crystal	space group	functional	result
VTaC2	P-6m2	MACE-MPA-0 (machine-learned potential)	cell volume V 39.94 Å³; number of formula units Z 1
PbSi5Ge6	Pmm2	DFT (PBEsol)	cell volume V 271.0 Å³; number of atoms in the cell 12